Calculated properties

[DFT-HSE06] DySnO (space group P4/nmm) (remark: not the ground state): unit cell volume (6 atoms) = 122.2 Å³
[DFT-r2SCAN] Rb₆Te₂O₉ (space group C2/c): unit-cell volume (68 atoms) = 1414 Å³
[DFT-PBEsol] ZnRhCl₆ (space group R-3): unit-cell volume (hexagonal axes, 24 atoms) = 481.7 Å³
[DFT-HSE06] Hf2Cu2Si2AsP (space group P4mm): volume of the unit cell = 123.7 Å³, number of atoms in the cell = 8